Task: estimate the DFT (r2SCAN) result for MgIn2F8 in C2/m.
Answer: highest phonon frequency ω_max 691 cm⁻¹, maximum ωLO(Γ) 691 cm⁻¹, arithmetic mean of the phonon frequencies 284 cm⁻¹, Debye temperature from the mean lattice vibrational frequency 545 K, largest phonon band gap 65 cm⁻¹ and ZPVE 52.8 meV atom⁻¹

Q: What does r²SCAN+rVV10 give for Al1 Co1 Si2 Te6 in R3, no. 146?
A: The atomic volume is 27.2 Å³/atom.